DFT-r2SCAN run on hexagonal ScRh6GeP3 in P-6 finished: unscreened plasma energy of free electrons = 2.20 eV, least unscreened plasma energy over polarisations = 1.66 eV, lowest plasmon = 21.80 eV, sunlight absorbed by an opaque piece = 47 %, daylight through a 10 nm film = 21 %, width of hyperbolic range = 0.00 eV